Calculated properties

* La$_2$Rh$_4$Sn$_3$As (lanthanum rhodium tin arsenide) [P-4m2, No. 115]: DFT (r2SCAN) real part of the dielectric function at 633 nm 1.2, imaginary part of the dielectric function at 633 nm 15
* BaIr$_2$BP [I4mm, No. 107]: DFT (r2SCAN) average net Bader charge per Ba atom 1.32 e, average net Bader charge per Ir atom -0.49 e, average net Bader charge per B atom -0.05 e, average net Bader charge per P atom -0.30 e